Computed values

compound; theory; elastic shear modulus [GPa]; E-modulus [GPa]; ν; density [g/cc]; bulk modulus (K) [GPa]; A^U; observed
Mn₃Cr₂Ge₃O₁₂ garnet; r²SCAN+U; 67.8; 177; 0.30; 5.16; 151; 0.04; density 5.197 g/cm³ (garnet, X-ray density)